[r2SCAN] AlVIr2 (P4/mmm, No. 123): E_hull = 10 meV/atom, E_coh = 6.44 eV atom⁻¹, N(E_F) = 0.39 per eV per atom, Sommerfeld parameter γ from the bare DOS at E_F = 3.64 mJ/(mol K²), D_calc = 14.09 g cm⁻³, ΔH_f (incl. SOC) = -0.795 eV atom⁻¹
[r2SCAN] Ag4Mg6Ba (P-6m2, No. 187): E_hull = 31 meV/atom, E_coh = 2.33 eV atom⁻¹, N(E_F) = 0.62 per eV per atom, Sommerfeld parameter γ from the bare DOS at E_F = 16.1 mJ/(mol K²), D_calc = 4.73 g cm⁻³